First-principles data

r2SCAN gives Ni$_2$SrSi in Pmmn a ρ$_a$(300 K) of 7.9 μΩ cm, an electrical resistivity along the b axis at 300 K of 6.6 μΩ cm and a ρ$_c$(300 K) of 150 μΩ cm.
r2SCAN predicts that Na3Cr2H9 in P-3m1 has an average chromium spin moment with its induced spin polarisation included of 2.94 Bohr magnetons.
r2SCAN predicts that SnAg$_2$La$_2$ in Immm has an abs. cross section per particle volume (small sphere in water, 400–700 nm) of 20 μm²/μm³ and an abs. cross section per particle volume (small sphere in water, 700–1350 nm) of 6.4 μm²/μm³.
r2SCAN gives Sr3AgBiO6 in R-3c (at 300 K) a lattice thermal conductivity (κ$_l$) along [100] of 1.4 W m-1 K-1, a phonon thermal conductivity along b of 1.4 W m-1 K-1 and a c-axis phonon thermal conductivity k$_{ph}$ of 2.0 W m-1 K-1.
r2SCAN+SOC predicts that electrons in Ga$_2$InN$_3$ in Cmc2$_1$ has a Seebeck coefficient S at T = 300 K and doping concentration 1e+18 cm⁻³ of -241 uV/K, a Seebeck coefficient S at T = 300 K and doping concentration 1e+19 cm⁻³ of -87 uV/K and a Seebeck coefficient S at T = 300 K and doping concentration 1e+20 cm⁻³ of -24 uV/K.
r2SCAN+U predicts that GaMnBiO$_5$ in Pbam has a volume of 11.5 Å^3/atom.
r2SCAN gives Cu$_2$MgCaP$_2$ in P-3m1 a R(589 nm) of 42.13 %, a real refractive index (589 nm) of 4.367, an extinction coefficient at 589 nm of 1.174, a real refractive index (193 nm) of 1.563 and an extinction coefficient at 193 nm of 1.894.
r2SCAN gives A15 IrCr$_3$ a L* of 82, a CIELAB red-green coordinate a* of -1, a CIELAB yellow-blue coordinate b* of 1 and a C* of 2.
r2SCAN+rVV10 predicts that Sn$_6$Sr in R-3m has a density ρ of 5.49 g/cm³, a decomposition energy ΔE$_d$ (compound minus competing phases) of 39 meV/atom, a cohesive energy (E$_{coh}$) of 3.48 eV per atom and a DOS(E$_F$) of 0.05 per eV per atom.
r2SCAN predicts that PdCo$_2$Hf in P4/mmm has a number of electrons in occupied 5d states per Hf atom of 3.1, a band center ε_5d − E$_F$ of occupied Hf states of -3.14 eV, a number of electrons in occupied 3d states per Co atom of 7.8, a band center ε_3d − E$_F$ of occupied Co states of -2.10 eV, a number of electrons in occupied 4d states per Pd atom of 9.2 and a band center ε_4d − E$_F$ of occupied Pd states of -4.17 eV.
r2SCAN predicts that ordered Ga$_{0.75}$Al$_{0.25}$N in P-43m (remark: signs depend on the cell's orientation) has a piezoelectric constant d14 of 2.3 pC/N.
r2SCAN+U predicts that WVSr$_2$O$_6$ in C2/m has a hole eff. mass (2° from ab-plane normal) of 0.59 m_0, a b-axis hole effective mass of 11 m_0 and a hole effective mass m$_h$* at 2° from [100] of 43 m_0.